Within r2SCAN, BiNpO4(OH)2 [P-1] is found to have a ΔEf of -1.79 eV/atom. RhGaSn3 [C2/m] was studied in r2SCAN, where its ΔEf equals -0.18 eV/atom. Within PBEsol, MnNiSb2 [P-3m1] (remark: not the ground state) is found to have a ΔEf of -0.12 eV/atom. Within PBEsol+D3(BJ), Ag2CdGeS2Te2 [Fmm2] (remark: doubtful: it includes the strain energy of another functional's geometry) is found to have a ΔEf of -0.14 eV/atom.